* orthorhombic Hf3Zr2MnGaSb2 (Amm2): HISS cell volume V (Z = 2) 386.3 Å³
* monoclinic SSi3O8 (C2): DFT (PBE) cell volume V (Z = 2) 340.4 Å³
* tetragonal YScRh2Te2 (P-4m2): SCAN0 cell volume V 126.9 Å³, number of atoms in the cell 6, volume per atom 21.16 Å³
* orthorhombic Zr2Co3NiSi4 (C222): PET-OMat-S (machine-learned potential) cell volume V (Z = 2) 272.0 Å³
* Ba2ZrSnO6 (Fm-3m): DFT (LDA) cell volume V (Z = 4) 554.6 Å³, volume per atom 13.87 Å³
* tetragonal BaMg2In2 (I4/mmm): DFT (LDA) cell volume V (10 atoms) 279.4 Å³
* AuAg2PdIn (R3m): DFT (PBEsol) cell volume V (hexagonal axes) 259.3 Å³, number of formula units Z 3, volume per atom 17.28 Å³
* hexagonal NiCo2Sn2 (P-6m2): DFT (r2SCAN) (remark: not the ground state) cell volume V (Z = 1) 77.50 Å³
* rhombohedral Hg3ZnSeTe3 (R3m): PET-MAD-S 1.6 (machine-learned potential) cell volume V (hexagonal axes, 24 atoms) 772.9 Å³, volume per atom 32.21 Å³
* monoclinic Rh3PtCu4 (P2/m): DFT (PBEsol) cell volume V (8 atoms) 102.2 Å³
* tetragonal LuTaO4 (P-4m2): PET-MAD-S 1.6 (machine-learned potential) cell volume V (6 atoms) 66.19 Å³
* PbSnMo2S6 (P2): r²SCAN+rVV10 cell volume V 426.4 Å³, number of atoms in the cell 20, volume per atom 21.32 Å³
* rhombohedral Cs4ZnSb2 (R-3m): PET-MAD-S 1.6 (machine-learned potential) cell volume V (hexagonal axes, Z = 3) 1121 Å³
* hexagonal ScNbFe4 (P-6m2): DFT (PBE) cell volume V (12 atoms) 163.2 Å³, volume per atom 13.60 Å³
* Mn2Ge (I4/mmm): MACE-MPA-0 (machine-learned potential) cell volume V (Z = 4) 163.0 Å³, volume per atom 13.58 Å³
* cubic Sr2LuIn (Fm-3m): DFT (PBE) cell volume V (16 atoms) 574.2 Å³